We ran DFT (r2SCAN) on Sc$_{3}$AsS [Pnma] (remark: the magnetic order is undecided) and found that its total spin moment is 0.4 μB/formula unit.
We ran DFT (r2SCAN) on ZrTaOs2Ir2 [P4/mmm] and found that its magnetic moment is 0.00 μB per formula unit.
When C16 Zr$_{2}$Ni is calculated with vdW-DF3-opt2, the total spin moment is 0.00 μB per formula unit.
We ran WC on TiFe$_{3}$Al$_{2}$ [P4/mmm] (remark: another spin order may be lower) and found that its total spin moment is 1.32 μB per formula unit.
We ran r2SCAN0 on BaSr$_{2}$(PO$_{4}$)$_{2}$ [R-3m] and found that its net magnetisation per formula unit is 0.00 Bohr magnetons.
We ran DFT-PBEsol on Fe2NiZnC [P4/mmm] (remark: another spin order may be lower) and found that its total spin moment per formula unit is 2.68 μB.
When CdCo$_{3}$O$_{4}$ [Pm] is calculated with DFT-PBEsol (remark: not the ground state), the magnetic moment is 8.82 μB/formula unit.
When KMn$_{4}$F$_{13}$ [I-4] is calculated with DFT (r2SCAN) (remark: another spin order may be lower), the magnetic moment is 16.00 μB/formula unit.